Ta3VO10 (tantalum vanadium oxide) (Pm)
functional: PET-OMat-S (machine-learned potential)
cell volume V: 192.4 Å³
number of formula units Z: 1